orthorhombic In<sub>6</sub>P<sub>5</sub>As (space group No. 21) by WC -> cell volume 632.7 Å³, number of atoms in the cell 24
C1b MnPtSb by DFT-PBEsol -> conventional cell volume 231.8 Å³, number of atoms in the cell 12